Compound & Symmetry & Method & Conduction-band conductivity mass m*_σ based on HSE06 band energies [mₑ] \\
\hline
Nd2O4 & C2/m, #12 & a thermal average over PBEsol's bands (fitted to HSE06's) & 0.835 \\